{"compound": "NaPt2Se3", "space_group": "R-3m", "method": "r²SCAN+SOC", "energy of formation [eV/atom]": -0.6}
{"compound": "Ac2HgPuO8", "space_group": "P2/m", "method": "DFT-r2SCAN", "mean Bader charge (Hg) [e]": 0.96, "mean Bader charge (Ac) [e]": 2.36, "mean Bader charge (Pu) [e]": 2.80, "mean Bader charge (O) [e]": -1.06}
{"compound": "LaPtGe3", "space_group": "I4mm", "method": "DFT-PBEsol", "lowest optical phonon at the zone centre (negative if imaginary) [cm⁻¹]": 78.26, "resistivity from phonons at 300 K (in the basal plane) [μΩ cm]": 14.50, "resistivity from phonons at 300 K (along c) [μΩ cm]": 40.21, "electron-phonon coupling constant λ": 0.326, "electrons' mean free path at 300 K [nm]": 11.05}
{"compound": "lead chloride iodide (PbICl)", "space_group": "Pnma", "method": "r²SCAN+rVV10", "mean on site force constant (Pb) [N/m]": 36, "mean on site force constant (I) [N/m]": 43, "mean on site force constant (Cl) [N/m]": 53}
{"compound": "crystalline Ti3MoC4 on top of a-ZrO2", "method": "DFT-r2SCAN", "remark": "a learned potential made the glass", "work function of the parted electrode [eV]": 3.752, "unrelaxed work of separation [J/m²]": 1.507}
{"compound": "Cu3Au(111) on B-type pentoxide-type Ta2O5(100)", "method": "r²SCAN+rVV10", "remark": "this method failed a lab check: a work of adhesion's change between two substrates", "work of separation [J/m²]": 0.67, "work of adhesion (at most twice the metal's surface energy) [J/m²]": 0.67, "contact angle [degrees]": 126}
{"compound": "Cs2PbIBrCl2", "space_group": "I4mm", "method": "DFT-HSE06", "theoretical band gap [eV]": 3.2}
{"compound": "delafossite YbAgO2", "method": "r²SCAN shifted to the HSE06 gap", "refractive index at 589 nm (across c)": 2.07, "refractive index at 589 nm (along c)": 2.00}
{"compound": "Al0.4Sn0.3In0.2Ga0.1O1.65 glass", "method": "r²SCAN+rVV10", "remark": "a learned potential made the glass; this method failed its lab check; its conductivities tend to be low", "Allen-Feldman thermal conductivity (100 K) [W/(m K)]": 0.427, "Allen-Feldman thermal conductivity (150 K) [W/(m K)]": 0.597, "Allen-Feldman thermal conductivity (200 K) [W/(m K)]": 0.722, "Allen-Feldman thermal conductivity (250 K) [W/(m K)]": 0.813, "Allen-Feldman thermal conductivity (400 K) [W/(m K)]": 0.962, "Allen-Feldman thermal conductivity (500 K) [W/(m K)]": 1.01}
{"compound": "Pt5Ga3 deposited on InGaP2(001)", "method": "DFT-r2SCAN", "interface energy [J/m²]": 0.41}
{"compound": "NiPtF6", "space_group": "Fm-3m", "method": "r²SCAN+U", "distance to the next valence band of its spin [eV]": 0.00}
{"compound": "Rb(HF)(H2PO4)", "space_group": "Pna21", "method": "DFT-r2SCAN", "hole mass (along a) [m_e]": 11, "hole mass (along b) [m_e]": 12}
{"compound": "Pm6TcO12", "space_group": "R-3", "method": "r²SCAN shifted to the HSE06 gap", "refractive index at 589 nm (across c)": 2.29, "refractive index at 589 nm (along c)": 2.23}
{"compound": "I4/mmm Pt2Si(101) on Pnma PtGe(011)", "method": "r²SCAN+rVV10", "work of separation [J/m²]": 1.95, "shortest distance across [Å]": 2.50, "contact potential [eV]": 0.07}
{"compound": "ScCd3", "space_group": "P63/mmc", "method": "DFT-r2SCAN", "resistivity at 300 K (a) [μΩ cm]": 19, "resistivity at 300 K (c) [μΩ cm]": 19}
{"compound": "Ta7PbW8", "space_group": "C2/m", "system": "far pair", "method": "DFT-r2SCAN", "density of states within about 0.4 eV of the Fermi level [states/eV per atom]": 0.650}
{"compound": "Co3RuIr4", "space_group": "P4/mmm", "method": "DFT-r2SCAN", "sizes of spin moments (with spin-orbit coupling, Co) [μB]": 1.94, "sizes of spin moments (with spin-orbit coupling, Ru) [μB]": 0.21, "net spin moment (with spin-orbit coupling) [μB per formula unit]": 2.24}
{"compound": "K2PtS2", "space_group": "Immm", "system": "calculated at 300 K", "method": "DFT-r2SCAN", "frequency below which heat is carried (50%) [cm-1]": 61, "frequency below which heat is carried (90%) [cm-1]": 130}
{"compound": "C8H7N3O3S", "space_group": "P-1", "method": "r²SCAN+rVV10", "energy above hull [meV/atom]": 363, "cohesive energy [eV/atom]": 4.86, "density [g/cm³]": 1.67}
{"compound": "Na4CoO3", "space_group": "Cc", "method": "r²SCAN+U", "shear modulus [GPa]": 22, "Young's modulus [GPa]": 58}
{"compound": "BaDy2NiO5(011) surface", "space_group": "Immm", "system": "terminated by half a layer of Ba over O, from the bulk band edges", "method": "DFT-HSE06", "remark": "4f levels left out", "surface ionization energy [eV]": 3.6}
{"compound": "ordered Hf0.5Zr0.5O2", "space_group": "Pc", "system": "F interstitial migration, ordered ferroelectric, -1 charge state", "method": "DFT-r2SCAN", "migration barrier (along [0 0 1]) [eV]": 0.81, "upper bound on the migration barrier (within the (0 1 0) plane) [eV]": 1.32, "upper bound on the migration barrier (in all three dimensions) [eV]": 2.48}
{"compound": "Sc11Nb3O24", "space_group": "P1", "method": "DFT-r2SCAN", "mean longitudinal polar phonon [meV]": 77}
{"compound": "CuScSeS", "space_group": "C2/m", "method": "DFT-r2SCAN", "shear modulus [GPa]": 34.4, "Young's modulus [GPa]": 88.3, "Poisson ratio": 0.29, "density [g/cm³]": 4.65, "hydrostatic bulk modulus [GPa]": 67.0, "universal anisotropy index": 0.70}